With SCAN, we obtain for Mn2Al2Si in P-3m1 (remark: another spin order may be lower) a magnetic moment of 4.83 μB per formula unit.

With r2SCAN meta-GGA, we obtain for BaSr$_{2}$As$_{2}$ in I$\bar{4}$2d, No. 122 a total magnetic moment per formula unit of 0.00 Bohr magnetons.

Calculations on MnSn$_{2}$TaO$_{8}$ in Cmm2, No. 35 with HSE06 hybrid DFT (remark: another spin order may be lower) yield a magnetic moment of 4.00 μB per formula unit.

With r2SCAN meta-GGA, we obtain for BeSiSb$_{2}$ in I$\bar{4}$2d, No. 122 a total spin moment per formula unit of 0.00 μB.

Calculations on TiTe in F-43m with WC (remark: another spin order may be lower) yield a total spin moment of 1.97 μB/formula unit.

Calculations on SrV$_{4}$O$_{9}$ in P4/n, No. 85 with r²SCANh yield a net magnetisation of 0.00 μB per formula unit.

With r²SCAN+D4, we obtain for Li$_{2}$AuTiN$_{3}$ in C2/m, No. 12 a net moment per formula unit of 0.00 μB.

With r²SCAN+rVV10, we obtain for L10 NiPt in P4/mmm a total magnetic moment per formula unit of 1.28 Bohr magnetons.

With r²SCAN+rVV10, we obtain for NaCuMn$_{2}$O$_{6}$ in Cm, No. 8 (remark: the magnetic order is undecided) a magnetic moment per formula unit of 4.0 μB.

Calculations on LiMgSbO4 in Imma with r²SCAN+rVV10 yield a net magnetic moment of 0.00 μB per formula unit.

Calculations on VZrS2Te2 in P-6m2 with optB88-vdW (remark: another spin order may be lower) yield a magnetic moment per formula unit of 0.68 μB.

Calculations on Fe$_{7}$Sc(PO$_{4}$)$_{8}$ in P1, No. 1 with r²SCAN+U (remark: the magnetic order is undecided) yield a net magnetic moment of 5.00 μB/formula unit.

With r²SCAN+rVV10, we obtain for NiRh$_{2}$Sb$_{3}$ in R$\bar{3}$c, No. 167 a net moment per formula unit of 0.00 μB.

With GGA-PBE, we obtain for BaRhBi in P6$_{3}$/mmc, No. 194 a total magnetic moment of 0.00 μB per formula unit.

With PBE0, we obtain for MgAl$_{28}$O$_{42}$ in P3, No. 143 a magnetic moment per formula unit of 0.00 μB.

With HISS, we obtain for Hf$_{5}$Mn$_{4}$Ga in P4/mmm, No. 123 (remark: other calculations of this phase find no net moment) a total magnetic moment per formula unit of 7.08 Bohr magnetons.

Calculations on Np$_{2}$Ni$_{2}$In in P4/mbm, No. 127 with r2SCAN meta-GGA (remark: not the ground state) yield a total magnetic moment per formula unit of 7.41 Bohr magnetons.

With r2SCAN meta-GGA, we obtain for Y$_{5}$Ni in C2/m, No. 12 a total spin moment per formula unit of 0.00 μB.

With r2SCAN meta-GGA, we obtain for Ba$_{4}$Hf$_{3}$TaO$_{12}$ in Im$\bar{3}$m, No. 229 a net moment of 0.00 μB/formula unit.

Calculations on V$_{4}$Mn$_{3}$AgO$_{12}$ in C2/m, No. 12 with PBE+U (remark: another spin order may be lower) yield a magnetic moment of 18.0 μB/formula unit.

Calculations on Hf$_{2}$O$_{3}$Se in P2$_{1}$/m, No. 11 with r²SCAN+rVV10 yield a net magnetic moment of 0.00 μB per formula unit.

Calculations on Na2ReI6 in R-3 with GGA-PBE (remark: another spin order may be lower) yield a net moment of 3.00 μB/formula unit.

With HSE06+D3, we obtain for Li2CdGeSeS3 in No. 31 a magnetic moment of 0.00 μB per formula unit.

With r2SCAN meta-GGA, we obtain for Ni$_{2}$ZnIn in Fm$\bar{3}$m, No. 225 a total spin moment of 0.00 μB/formula unit.

Calculations on Nb2VO6 in P42/mnm with r2SCAN meta-GGA yield a magnetic moment per formula unit of 0.00 μB.

Calculations on ZnSiO$_{3}$ in Fmmm, No. 69 with r2SCAN meta-GGA yield a net moment of 0.00 μB/formula unit.

Calculations on CoRh$_{2}$Ir$_{2}$ in P4/nmm, No. 129 with r2SCAN meta-GGA yield a total magnetic moment of 0.00 μB/formula unit.

Calculations on K$_{2}$MnP$_{2}$O$_{7}$ in P1, No. 1 with r²SCAN+U yield a magnetic moment of 0.00 μB per formula unit.

Calculations on SrReF$_{6}$ in Fm$\bar{3}$m, No. 225 with r2SCAN meta-GGA yield a total magnetic moment per formula unit of 0.00 μB.

With r2SCAN meta-GGA, we obtain for La2MnCrO6 in P-1 a total magnetic moment of 0.00 μB per formula unit.

Calculations on NiPtAgCuTi$_{4}$ in Pmm2, No. 25 with r2SCAN meta-GGA (remark: another spin order may be lower) yield a magnetic moment of 3.29 μB per formula unit.

Calculations on RbAu$_{4}$ in Cmcm, No. 63 with r2SCAN meta-GGA yield a total magnetic moment of 0.00 μB/formula unit.